Computed values

compound, symmetry, functional, result
GaAu3Pd4, No. 139, r2SCAN, volume of the conventional unit cell 252.3 Å³; number of formula units Z 2
PtLa2Ge2, No. 127, r2SCAN, volume of the conventional unit cell (Z = 2) 226.1 Å³
FeZrO4, No. 7, r²SCAN+U, volume of the conventional unit cell 132.2 Å³; number of formula units Z 2
MnH2P2O5, No. 5, r²SCAN+U, volume of the conventional unit cell (Z = 2) 315.2 Å³